Computed values

[r2SCAN meta-GGA] Cr8N [Fm-3m] (remark: doubtful: a missing or small moment may come from starting with too little spin, or none): E_f = 0.39 eV/atom
[r2SCAN meta-GGA] AlRh2LaCa [Imm2]: elastic shear modulus = 30.0 GPa, Young's modulus E = 80.3 GPa, Poisson's ratio ν = 0.34, density = 6.38 g cm⁻³, bulk modulus (K) = 81.8 GPa, elastic anisotropy (universal index) = 0.50
[r2SCAN+rVV10] Cu2Mg3As3O12 [C2/c] (remark: the magnetic order is undecided): net spin moment = 0.00 Bohr magnetons per atom
[r2SCAN+rVV10 shifted to the HSE06 gap] Bi2N2Se3 [P-1]: calculated excess of the optical onset over the energy gap = 0.31 eV, direct absorption onset at α = 10 μm⁻¹ = 1.98 eV, ideal solar cell efficiency for a 0.5 μm thick absorber with direct absorption only = 23.2 %